r2SCAN+rVV10 run on K(NH3)2Cl [C2/c] finished: principal component of the electric field gradient at the potassium site = 0.47 ×10²¹ V/m², EFG asymmetry (K) = 0.60, absolute value of eQV_zz/h at the potassium nucleus = 0.687 MHz, frequency of the uppermost K NQR line = 0.363 MHz, principal component of the electric field gradient at the nitrogen site = -7.52 ×10²¹ V/m², EFG asymmetry (N) = 0.14
r²SCAN run on MgZrO3 [R3c] finished: largest electro-optic tensor element r_ij = 9.28 pm/V, (n³r)_max = 71.8 pm/V, maximum electro-optic figure of merit n³r/ε (ε along the field) = 3.85 pm/V